Calculated properties

Crystal	Space group	Case	Theory	Remark	Result
O2 S1 Sr1 Zr1	P4mm	-	TASK	-	average electron effective mass 0.54 mₑ
P63mc CdBr2(0001) [4H polytype] on P-4m2 AlInAs2(112) [zincblende (110)]	-	-	r2SCAN+rVV10 with HSE06 band edges	-	valence band discontinuity ΔEv (positive if higher in CdBr₂) -2.53 eV; conduction band discontinuity ΔEc (positive if higher in CdBr₂) -0.0440 eV
Ir2 Ni1 O6	P321	-	r2SCAN+U	-	partial DOS of Ni 3d states at EF per eV and Ni atom 0.20; partial DOS of Ir 5d states at EF per eV and Ir atom 0.91; partial DOS of O 2p states at EF per eV and O atom 0.32
ordered La₃GeTe₁.₅S₀.₅	C2/m	-	r2SCAN+rVV10	-	bulk modulus B 63 GPa
substitutional Te on Ge or Si sites at the Si₀.₇₅Ge₀.₂₅/Si(001) interface	-	areal density 1.69 × 10¹⁴ cm⁻²	HSE	the alloy is an ordered stand-in	E(impurity at interface) − E(impurity in bulk Si) -0.05 eV; energy of segregation to the interface from within Si₀.₇₅Ge₀.₂₅ -0.02 eV; dopant energy difference (Si₀.₇₅Ge₀.₂₅ interior minus Si interior) -0.03 eV
C1 Ni3	R3̄c	-	r2SCAN+rVV10	-	N(E) within ~0.4 eV of EF 0.575 states/eV per atom
Fe1 La1 W1	Imma	-	GGA-PBEsol	-	crystal density 11.61 g/cc; average nearest-neighbour interatomic distance 2.740 Å; lattice parameter a 5.276 Å; lattice parameter b 5.761 Å; unit-cell parameter c 7.127 Å; mean nearest-neighbour (NN) distance of lanthanum for a coordination number of 16 3.182 Å
Co1 Rh2 W1	Ama2	-	rev-vdW-DF2	-	total magnetic moment per atom 0.17 μB/atom
Pt3AuSn6	R-3m	-	r²SCAN	-	maximum ρλ over the transport axes 35.7 ×10⁻¹⁶ Ω m²
Nb₀.₇₅Cr₂.₂₅B₄	Immm	random alloy	r²SCAN	-	ΔHf -0.44 eV/atom
Cl2 F2 V1	P2/c	-	LDA+U	-	highest spin magnetic moment among all atomic sites 1.010 μB
C₄₀H₂₆K₂O₈	C2/c	-	HSE	-	calculated min. direct gap 3.36 eV; bandgap calculated with spin–orbit coupling (SOC) 3.35 eV